- monoclinic Cu3(SeO3)2I2 (No. 12): r²SCAN+rVV10 shifted to the HSE06 gap refractive index at long wavelengths 2.25, electronic permittivity 5.08, refractive index at 589 nm 2.55, birefringence at long wavelengths 0.530, birefringence at 589 nm 0.858, onset of direct absorption at 1 per μm 2.44 eV
- cubic (NH4)2ReBr6 (No. 225): r²SCAN+rVV10 shifted to the HSE06 gap refractive index at long wavelengths 2.02, electronic permittivity 4.07, refractive index at 589 nm 2.12, onset of direct absorption at 1 per μm 3.00 eV, calculated onset above band gap 0.49 eV, onset of direct absorption at 10 per μm 3.05 eV
- tetragonal Rb2BaPa2O7 (No. 139): r²SCAN shifted to the HSE06 gap+SOC refractive index at long wavelengths 1.86, electronic permittivity 3.44, refractive index at 589 nm 1.89, birefringence at long wavelengths 0.046, birefringence at 589 nm 0.046, Abbe number 40
- trigonal KMnCrCl6 (No. 163): r²SCAN+U+rVV10 shifted to the HSE06 gap refractive index at long wavelengths 1.76, electronic permittivity 3.10, refractive index at 589 nm 1.80, birefringence at long wavelengths 0.028, birefringence at 589 nm 0.034, Abbe number 25